WInO4 in P-3m1, No. 164 by DFT-r2SCAN => unit cell volume 220.1 Å³, number of formula units Z 2
Ra2PbTiO6 in Fm-3m, No. 225 by DFT-r2SCAN => unit cell volume (Z = 4) 585.6 Å³, volume per atom 14.64 Å³
AgCuF4 in P-1, No. 2 by r2SCAN+U => unit cell volume (6 atoms) 79.14 Å³
GaAl3P4 in P-43m, No. 215 by DFT-r2SCAN => unit cell volume 164.0 Å³, number of atoms in the cell 8
Sb3Te2 in R-3m, No. 166 by r2SCAN+rVV10 => unit cell volume (hexagonal axes) 470.1 Å³, number of formula units Z 3
Zr2Ti3N5 in Immm, No. 71 by DFT-PBEsol => unit cell volume 207.3 Å³, number of atoms in the cell 20
rocksalt thorium monoselenide by DFT-r2SCAN => unit cell volume (8 atoms) 209.9 Å³
HfCoGa5 in P4/nmm, No. 129 by DFT-r2SCAN => unit cell volume 216.6 Å³, number of formula units Z 2
D019 Co3Mo in P63/mmc, No. 194 by PET-OMat-S (machine-learned potential) => unit cell volume 91.49 Å³, number of atoms in the cell 8
Ru4Co3 in R-3m, No. 166 by DFT-PBEsol => unit cell volume (hexagonal axes) 255.0 Å³, number of atoms in the cell 21
Y3ScAl4 in P4/mmm, No. 123 by DFT-r2SCAN => unit cell volume (Z = 1) 178.5 Å³
ScNbSn in P4/nmm by DFT-HSE06 => unit cell volume (6 atoms) 128.9 Å³, volume per atom 21.48 Å³